DFT results

| Compound | Space group | Theory | Result |
|---|---|---|---|
| Y2H2IBr3 | P3m1, trigonal | r2SCAN+rVV10 | volume per atom 23.2 Å3/atom |
| Rh3Sn2Sb2 | P21/c | r2SCAN | bare plasma frequency ωpl 2.74 eV; √⟨v_F²⟩ 3.56 ×10⁵ m/s; electrical resistivity times electron MFP 26.2 ×10⁻¹⁶ Ω m²; minimum plasma energy ħω_p 2.08 eV; largest principal value of ωp 3.27 eV; ρλ along the most favorable axis 20.4 ×10⁻¹⁶ Ω m² |